Task: estimate the Tersoff (force field) result for zinc-blende Si0.5Ge0.5 (#216).
Answer: energy relative to the I212121 order 2.222 meV/atom